First-principles data

Sc2Ni4AlSi3 (P-4m2), sheared by +1.12% between the [110] and [001] axes; PBEsol; density of states N(E) averaged over approximately EF ± 0.2 eV: 0.576 states/eV per atom; ΔE vs. the undeformed cell: 0.369 meV/atom; τ: 0.755 GPa
Sc2Te3 (C2/c), external pressure of 2 GPa; LDA; density of states N(E) averaged over approximately EF ± 0.2 eV: 0.081 states/eV per atom
SnCd3SSe3 (R3m); LDA; density of states N(E) averaged over approximately EF ± 0.2 eV: 0.136 states/eV per atom
Zr3S5Te (P3m1), -1.5% uniaxial deformation along [11-20]; LDA+SOC; density of states N(E) averaged over approximately EF ± 0.2 eV: 0.205 states/eV per atom
YTaAl (P4/nmm); r²SCAN+SOC; density of states N(E) averaged over approximately EF ± 0.2 eV: 0.606 states/eV per atom
CaLaSe2(001) (I41/amd), 17.8 Å thick film; HISS (remark: doubtful: the k-mesh, or the interpolation on it, may be too coarse); density of states N(E) averaged over approximately EF ± 0.2 eV: 0.259 states/eV per atom
MnCo2Ga3 (P4/mmm); rSCAN; density of states N(E) averaged over approximately EF ± 0.2 eV: 0.366 states/eV per atom; spin polarisation near the Fermi level: -7.89 %; maximum atom-resolved spin moment: 2.856 Bohr magnetons
Ti4IrAu (P4/mmm), in the unit cell of Ti4IrCu; optB88-vdW; density of states N(E) averaged over approximately EF ± 0.2 eV: 0.495 states/eV per atom